DFT results

[DFT-r2SCAN] CaLaON in R3m: average Bader volume of Ca = 12.7 Å3, average Bader volume of La = 19.3 Å3, average Bader volume of O = 16.5 Å3, average Bader volume of N = 17.8 Å3